formula; symmetry; theory; hyperbolic bandwidth [eV]; avg. Im ε_inter for λ from 800 to 2500 nm
SrCuAu4Al2; R-3m; r²SCAN; 0.37; 34
Sr3Mn2ScO9; P-3m1; r²SCAN+U; 0.00; 1.4
Ca2RuIr3Si4; P-4m2; r²SCAN; 0.00; 32
ZnInGa6; Pmm2; r²SCAN; 0.00; 24
Ca3PtGa3; C2/m; r²SCAN; 0.00; 27
LaY4Ag5; P4/mmm; r²SCAN; 0.00; 29
Sc2NiIr; P4/mmm; r²SCAN; 0.00; 27
Ag7In2Ga2; C2/m; r²SCAN; 0.00; 61
Sc3N2; R-3m; r²SCAN; 0.02; 19
Pd5Bi4; C2/m; r²SCAN; 0.00; 53
ordered IrSn0.5Ge0.5; Pmmn; r²SCAN; 0.00; 19
Ta2Nb5Ir; I4/mmm; r²SCAN; 0.00; 53
LaScPd; P4/nmm; r²SCAN; 0.00; 24
SrCu2Ga2; I4/mmm; r²SCAN; 0.00; 32
TmPtAl; Pnma; r²SCAN; 0.00; 37
TbRh2Ge2; I4/mmm; r²SCAN; 0.00; 31
La2MgNi4Ge3; P-4m2; r²SCAN; 0.00; 32
YScAu6; Pmm2; r²SCAN; 0.00; 40
Sr2Pt4InGe3; P-4m2; r²SCAN; 0.00; 38
La6CSe5; C2/m; r²SCAN+rVV10; 0.00; 8.1
Ag5Ga2Al4; C2/m; r²SCAN; 0.00; 66
Ba3Mg2Al7; R-3m; r²SCAN; 0.00; 42
AcCuGa6; P4/mmm; r²SCAN; 0.00; 49
Cs2Al2GeSi; P4mm; r²SCAN; 0.28; 3.6